Ru63Sb (space group #42) was studied in r²SCAN, where its volume of the unit cell (Z = 4) equals 3479 Å³.